Calculated properties

ZnCdSeTe in Cc, No. 9 by PBEsol => cell volume V (16 atoms) 445.0 Å³